First-principles data

PbGa4 (P4/nbm); AM05; conventional cell volume (10 atoms): 213.7 Å³
monoclinic ordered Ge$_{0.5}$Sn$_{2.5}$N$_4$ (Pm); GGA-PBEsol; conventional cell volume (14 atoms): 218.8 Å³
tetragonal MnNb$_2$ (I4/mmm); MACE-MPA-0 (machine-learned potential); conventional cell volume (6 atoms): 93.77 Å³
Ca2Cu2PAs (P-6m2); r²SCAN; conventional cell volume: 114.5 Å³; number of atoms in the cell: 6
trigonal Zr$_3$Sc$_2$C$_4$Cl$_2$ (P$\bar{3}$m1); r²SCAN; conventional cell volume (Z = 1): 170.1 Å³; volume per atom: 15.46 Å³
hexagonal LaCaKF$_6$ (P$\bar{6}$); r²SCAN; conventional cell volume (Z = 1): 128.4 Å³
cubic Sc$_3$Ge (Pm$\bar{3}$m); r²SCAN; conventional cell volume (Z = 1): 81.72 Å³
orthorhombic PdNaRbSb$_2$ (Cmcm); r2SCAN+rVV10; conventional cell volume (20 atoms): 603.2 Å³
monoclinic PtSTe (Cm); GGA-PBEsol; conventional cell volume (24 atoms): 518.4 Å³
tetragonal Sc$_2$AsPO$_8$ (I$\bar{4}$m2); LDA; conventional cell volume (Z = 2): 256.9 Å³
triclinic Be$_2$GeSiAs$_4$ (P1); HSE; conventional cell volume: 308.2 Å³; number of formula units Z: 2; volume per atom: 19.26 Å³
orthorhombic YF$_3$ (Pmmn); HSE; conventional cell volume: 94.83 Å³; number of atoms in the cell: 8
tetragonal ordered BaTe$_{0.5}$Se$_{0.5}$ (P4/mmm); PET-MAD-S 1.6 (machine-learned potential); conventional cell volume (4 atoms): 139.1 Å³
YRu3AlSn (P63/mmc); GGA-PBEsol; conventional cell volume: 214.3 Å³; number of atoms in the cell: 12
Ba2TiTaO6 (P4/mmm); r2SCAN+D3(BJ); conventional cell volume: 131.9 Å³; number of formula units Z: 1; volume per atom: 13.19 Å³
orthorhombic Nb$_3$HfN$_4$ (Pmmm); r²SCAN; conventional cell volume (Z = 1): 87.41 Å³
orthorhombic BePtNb (Pnma); r²SCAN; conventional cell volume: 163.1 Å³; number of atoms in the cell: 12
As2Se2Cl (P-1); r2SCAN+rVV10; conventional cell volume: 291.5 Å³; number of formula units Z: 2
Ge5Te6 (R-3m); rev-vdW-DF2; conventional cell volume (hexagonal axes, 33 atoms): 902.2 Å³
monoclinic CeCs$_3$Sb$_2$Te$_6$ (C2/m); r2SCAN+rVV10; conventional cell volume (Z = 2): 961.9 Å³
tetragonal Cd$_4$OF$_6$ (P4$_2$/nmc); r²SCAN; conventional cell volume: 305.1 Å³; number of formula units Z: 2; volume per atom: 13.87 Å³
Sc4PdCo3 (R-3m); SG4; conventional cell volume (hexagonal axes): 368.6 Å³; number of atoms in the cell: 24; volume per atom: 15.36 Å³
AgAuAl2STe3 (P1); GGA-PBEsol; conventional cell volume: 216.7 Å³; number of atoms in the cell: 8; volume per atom: 27.09 Å³
tetragonal Heusler MnRh$_2$Sb; r²SCAN; conventional cell volume: 122.3 Å³; number of atoms in the cell: 8